According to DFT (r2SCAN), AlCr$_{4}$V (P4/mmm) has a states at the Fermi level per eV per atom of its element (V 3d) of 1.11, a states at the Fermi level per eV per atom of its element (Cr 3d) of 0.36 and a states at the Fermi level per eV per atom of its element (Al 3p) of 0.15. At the DFT (r2SCAN) level, SrPt2SnSb (P21/m) shows a states at the Fermi level per eV per atom of its element (Sr 4d) of 0.35, a states at the Fermi level per eV per atom of its element (Pt 5d) of 0.29, a states at the Fermi level per eV per atom of its element (Sn 5s) of 0.051, a states at the Fermi level per eV per atom of its element (Sn 5p) of 0.33, a states at the Fermi level per eV per atom of its element (Sb 5s) of 0.042 and a states at the Fermi level per eV per atom of its element (Sb 5p) of 0.46. According to DFT (r2SCAN), BaAuZn2Ga (Imm2) has a states at the Fermi level per eV per atom of its element (Ba 5d) of 0.71, a states at the Fermi level per eV per atom of its element (Au 5d) of 0.086, a states at the Fermi level per eV per atom of its element (Zn 3d) of 0.009, a states at the Fermi level per eV per atom of its element (Ga 4s) of 0.049 and a states at the Fermi level per eV per atom of its element (Ga 4p) of 0.68. At the DFT (r2SCAN) level, Hf$_{6}$In$_{2}$Mn (P$\bar{6}$2m) shows a states at the Fermi level per eV per atom of its element (Hf 5d) of 0.70, a states at the Fermi level per eV per atom of its element (Mn 3d) of 0.41, a states at the Fermi level per eV per atom of its element (In 5s) of 0.014 and a states at the Fermi level per eV per atom of its element (In 5p) of 0.21.